We ran rev-vdW-DF2 on a neutral tantalum-site vacancy in MoTaC2 (P-6m2, no. 187) (36-atom host supercell) and found that its electronic DOS in a window of about ±0.4 eV centered on the Fermi energy is 0.466 states/eV per atom.